Simulation summary

DFT-r2SCAN predicts that monoclinic ordered Ta0.25Nb0.75C [C2/m, no. 12] has a cell volume (16 atoms) of 179.6 Å³ and a volume per atom of 11.22 Å³. revPBE+D3 predicts that monoclinic BaTe4O9 [C2/c, no. 15] has a cell volume of 1876 Å³ and a number of formula units Z of 8. PW91 predicts that orthorhombic ordered Al0.75In0.25P0.25As0.75 [Amm2, no. 38] has a cell volume of 385.7 Å³ and a number of atoms in the cell of 16. DFT-r2SCAN predicts that cubic PdZrSr2O6 [Fm-3m, no. 225] has a cell volume (Z = 4) of 522.3 Å³. DFT (LDA) predicts that CsCl-type TlY [Pm-3m, no. 221] has a cell volume (Z = 1) of 50.11 Å³. r2SCAN+D4 gives monoclinic ordered SrCd2Al0.5In0.5Si [C2, no. 5] a cell volume (20 atoms) of 471.7 Å³ and a volume per atom of 23.58 Å³. MACE-MPA-0 (machine-learned potential) predicts that rhombohedral ordered Mg0.25Hg0.75S0.5Te0.5 [R3m, no. 160] has a cell volume (hexagonal axes, 24 atoms) of 757.0 Å³ and a volume per atom of 31.54 Å³. DFT (LDA) gives trigonal AgRbSiCl6 [P312, no. 149] a cell volume (Z = 1) of 239.0 Å³.